Simulation summary

Calculations on tetragonal TiGeO4 (I-4m2, #119) with r2SCAN meta-GGA yield a cell volume V of 132.4 Å³ and a number of formula units Z of 2.